{"formula": "SrNi4In", "sg": "F-43m, cubic", "xc": "DFT (r2SCAN)", "σ_abs/V for a small spherical nanoparticle in water at λ = 400–700 nm [μm²/μm³]": 24, "σ_abs/V for a small spherical nanoparticle in water at λ = 700–1350 nm [μm²/μm³]": 3.8}